Calculated properties

Q: What does DFT-PBEsol give for CsFeBr₄ (space group P4/mmm)?
A: The total magnetic moment per formula unit is 0.00 μB.

Q: What does BEEF-vdW give for NiCr₂SnO₆ (space group R3) (remark: another spin order may be lower)?
A: The total magnetic moment per formula unit is 4.0 μB.

Task: estimate the DFT-r2SCAN result for NiPdGe (space group P4/nmm).
Answer: total magnetic moment per formula unit 0.00 μB

Q: What does vdW-DF-cx give for niobium oxide dibromide (NbOBr₂) (space group C2)?
A: The total magnetic moment per formula unit is 0.00 μB.